First-principles data

Compound, Space group, Method, Result
ThN, Pm-3m, r²SCAN, volume of the unit cell 30.76 Å³; number of atoms in the cell 2
MgIr2Sn2, P-3m1, r²SCAN, volume of the unit cell 94.00 Å³; number of atoms in the cell 5
Bi3SbTe6, #6, PBE+D3(BJ), volume of the unit cell 332.9 Å³; number of formula units Z 1
NbAs2 (niobium diarsenide), #12, PBE, volume of the unit cell (Z = 4) 220.1 Å³; volume per atom 18.34 Å³
HfIrZn, #62, r²SCAN, volume of the unit cell 201.5 Å³; number of atoms in the cell 12
ordered In0.75Al0.25P, #160, PBE, "volume of the unit cell (hexagonal axes, 24 atoms) 597.9 Å³"
Ba2SrRu3O9, #166, r²SCAN, volume of the unit cell (hexagonal axes) 604.6 Å³; number of formula units Z 3
ordered Ga0.5Al0.5Sb, #160, PBE, volume of the unit cell (hexagonal axes) 359.9 Å³; number of atoms in the cell 12; volume per atom 29.99 Å³